DFT results

## C10H24AlN3 [P-1]
r²SCAN+rVV10 results
electron mass (at 19° from [011]): 0.89 m_e
electron mass (at 15° from [110]): 1.7 m_e
electron mass (at 16° from [101]): 4.9 m_e

## CsSeO3F [P21/c]
DFT-r2SCAN results
electron mass (at 7° from a): 0.69 m_e
electron mass (across that direction): 0.77 m_e

## C17H8Fe2O5 [P-1]
r²SCAN+rVV10 results
electron mass (at 20° from [1−10]): 7.7 m_e
electron mass (at 23° from [011]): 24 m_e
electron mass (at 8° from [11−1]): 39 m_e